{"formula": "SnSe:Li ([Li] = 10^17.5 cm⁻³, growth temperature 450 °C, anion share 1)", "xc": "r2SCAN", "remark": "in holes, at the solubility limit", "base-10 logarithm of the doping limit per cm³": 20.06}